Computed values

When AuNi3YB (P6/mmm, no. 191) is calculated with r2SCAN, the one-dimensional r.m.s. amplitude of vibration of yttrium atoms at 298 K is 0.089 Å, the one-dimensional r.m.s. amplitude of vibration of nickel atoms at 298 K is 0.075 Å, the one-dimensional r.m.s. amplitude of vibration of gold atoms at 298 K is 0.071 Å and the one-dimensional r.m.s. amplitude of vibration of boron atoms at 298 K is 0.077 Å.

We ran r2SCAN+rVV10 on LaHfO2(AsO4) (P2/c) and found that its density ρ is 7.05 g/cm^3, its energy above the lowest-energy combination of other phases is 25 meV/atom and its E_coh is 6.49 eV per atom.

When AlCuSc4 (Cm, no. 8) is calculated with r2SCAN, the modulus of rigidity (G) is 39.7 GPa, the tensile modulus is 100 GPa, the Poisson coefficient is 0.26, the density ρ is 3.55 g/cm^3, the bulk modulus is 69.2 GPa and the universal elastic anisotropy index is 0.19.

We ran r2SCAN on Au6ZnIn (P4/mmm) (remark: metallic, and in good metals electrons carry most of the heat) and found that its Pugh's ductility index (B/G) is 12.8, its longitudinal sound velocity is 3.04 km s⁻¹, its transverse speed of sound is 0.81 km s⁻¹, its average elastic wave velocity vm is 0.92 km s⁻¹, its ΘD is 106 K and its lower limit of lattice thermal conductivity is 0.38 W/(m K).

When free carriers (electrons) in AlBeB (F-43m, no. 216) is calculated with r2SCAN + SOC (remark: The undoped crystal's own electrons and holes change the coefficient by 10 μV/K or more up to 10¹⁹ per cm³ at 300 K, up to 10²⁰ at 600 K and up to 10²⁰ at 900 K, and the second set's often at heavier doping and lower temperature too. Those values, of which some even have their sign reversed, hang on the gap, and on giving electrons and holes the same relaxation time. r2SCAN can close a real gap. HSE06 gives these bands a gap of 0.24 eV), the S at carrier concentration 1e+18 cm⁻³ and T = 600 K is 19 μV/K, the S at carrier concentration 1e+19 cm⁻³ and T = 600 K is 5 μV/K, the S at carrier concentration 1e+20 cm⁻³ and T = 600 K is -88 μV/K and the S at carrier concentration 1e+21 cm⁻³ and T = 600 K is -48 μV/K.

We ran HSE06 on a molybdenum-for-vanadium substitution (Mo_V) in V3LaO9 (P21/m, no. 11) (4f position, fractional coordinates 0.44, 0.57, 0.3) and found that its trap level Et − Ev (+1/0) is 3.28 eV and its trap depth Ec − Et (+1/0) is 0.92 eV.

We ran PET-OMat-S (machine-learned potential) on a neutral strontium vacancy (VSr) in AgLa2Sr (P4mm, no. 99) (relative to the pure elements, supercell of 32 atoms) and found that its E_f is 0.96 eV.

When BaSr2SnO (P4/mmm) is calculated with r2SCAN, the density ρ is 5.081 g/cm^3, the mean distance to the closest neighbouring atom is 2.842 Å and the lattice parameter along the a axis is 5.227 Å.

We ran r2SCAN+U on Na2Co(PO4)F (P63/m) and found that its E_form is -2.41 eV per atom.

When SnIn3K3Br8 (R-3m, no. 166) is calculated with r2SCAN+rVV10 shifted to the HSE06 gap, the refractive index perpendicular to the c axis at 589 nm is 2.05 and the nc(589 nm) is 2.04.

We ran HSE06 on Fe3LaSr2O9 (P-3m1, no. 164) and found that its calculated Eg^dir is 0.67 eV.

When orthorhombic lanthanum disulfide is calculated with r2SCAN, the hydrostatic pressure coefficient of the energy gap is -35.4 meV/GPa, the calculated V(dE_g/dV) is 2.51 eV, the calculated direct band gap deformation potential ∂Eg,dir/∂ln V is 3.58 eV and the bulk modulus is 70.8 GPa.